Simulation summary

compound	symmetry	case	method	defect formation energy at mid-gap [eV]
MgGeP2	I-42d	Ge-site Al, at the chemical potential limit most favorable to the defect	r2SCAN with HSE06 band edges	0.44
InCaF5	C2/c	F interstitial, at the chemical potential limit most favorable to the defect	r2SCAN with HSE06 band edges	-0.23
CoPSe	Pbca	P vacancy, at the chemical potential limit most favorable to the defect	r2SCAN with HSE06 band edges	2.13
Mg3Al2Si3O12	Ia-3d	Al vacancy, in the growth that favours it most	r2SCAN with HSE06 band edges	2.49